At the PBEsol+DMFT level, the (010) face of monoclinic TaNbP2 in Pc (4.7 Å slab) shows a Sommerfeld coefficient γ of 2.312 mJ/(mol K²).
At the PBEsol+DMFT level, tetragonal TaTiMoPd in P4mm shows a Sommerfeld coefficient γ of 7.720 mJ/(mol K²).
According to PBEsol+DMFT, orthorhombic BaCuSO in Pmmm (uniaxially strained by +0.75% along [001]) has a Sommerfeld coefficient γ of 4.576 mJ/(mol K²).
At the PBEsol+DMFT level, hexagonal ScTi5 in P-62m (same cell size and shape as ScHf5) shows a Sommerfeld coefficient γ of 31.590 mJ/(mol K²).
According to PBEsol+DMFT, rhombohedral NiMoH6 in R-3m has a Sommerfeld coefficient γ of 8.592 mJ/(mol K²).
At the PBEsol+DMFT level, CrMoAs2 in Pmc21 (at 4 GPa) shows a Sommerfeld coefficient γ of 13.544 mJ/(mol K²).
According to PBEsol+DMFT, tetragonal HoNi2Ge2 in I4/mmm (remark: not the ground state) has a Sommerfeld coefficient γ of 8.930 mJ/(mol K²).
At the PBEsol+DMFT level, cubic ZrFe2Sn in Fm-3m shows a Sommerfeld coefficient γ of 1.520 mJ/(mol K²).